We ran r2SCAN on rhombohedral Al1 F6 Sc1 [R3̄] and found that its energy of mixing from AlF3 and ScF3 in the R-3c structure is -5.225 meV/atom.